* orthorhombic BaZr2Se4 (Cmcm, no. 63): r2SCAN+rVV10 nearest neighbours (Zr–Se) 2.65 Å, nearest neighbours (Ba–Se) 3.20 Å
* tetragonal GeSi2 (P-4m2, no. 115), Ge_Si^0 defect (site 4 of 5), Si-rich environment, 48 atoms per supercell: r²SCAN formation energy -0.03 eV
* rhombohedral In4Sn3O12 (R3, no. 146): r²SCAN formation energy -1.79 eV per atom
* cubic Ru2VGa (Fm-3m, no. 225), (111) face, outermost layer Ru, subsurface V: r²SCAN work function 4.53 eV
* Mg2HgZnTe4 (R3m): GGA-PBEsol formation energy -0.53 eV per atom
* Au3In5Sn, film, in (010) orientation,, thickness ≈ 14 Å, indexed as {110} in the underlying cubic cell, Ag substituted for the outermost In: HSE calculated band gap 0.00 eV
* monoclinic Fe7Co3Al10 (P2/m, no. 10), (11-4) face: GGA-PBEsol surface energy 2.29 J/m²
* tetragonal Fr2PtO2 (I4/mmm, no. 139): r2SCAN+rVV10 energy above hull 0.0 meV/atom, density 7.86 g/cm³, formation energy with spin-orbit coupling -1.127 eV/atom
* triclinic Cu3SF (P1, no. 1): r2SCAN+rVV10 energy above competing phases 58 meV/atom, states at Fermi level 0.09 per eV per atom
* tetragonal Ga2PAs (P4/mmm, no. 123): GFN1-xTB (tight binding) volume 19.0 Å³ per atom
* tetragonal Ca2Rh4SbAs3 (P-4m2, no. 115): r²SCAN states at Fermi level with spin-orbit coupling 0.49 per eV per atom
* monoclinic K4Na2Fe(HF2)3F6 (P2, no. 3): r2SCAN+U energy above hull 21 meV/atom, density 2.81 g/cm³
* rhombohedral YInGa2Cl6 (R3, no. 146): r2SCAN+rVV10 electron effective mass 1.90 electron masses
* PtS2Cl2 (C2/m): vdW-DF3-opt2 (remark: without LO-TO splitting) highest zone-center phonon 428 cm⁻¹
* tetragonal Mg2PdNi (P4/mmm, no. 123): AM05 formation energy -0.37 eV per atom
* amorphous Ba45Te55 oxide: r2SCAN+rVV10 (remark: a learned potential made the glass; this method failed its lab check; its conductivities tend to be low) Allen-Feldman thermal conductivity (100 K) 0.269 W/(m K), Allen-Feldman thermal conductivity (150 K) 0.311 W/(m K), Allen-Feldman thermal conductivity (200 K) 0.337 W/(m K), Allen-Feldman thermal conductivity (250 K) 0.356 W/(m K), Allen-Feldman thermal conductivity (400 K) 0.387 W/(m K), Allen-Feldman thermal conductivity (500 K) 0.396 W/(m K)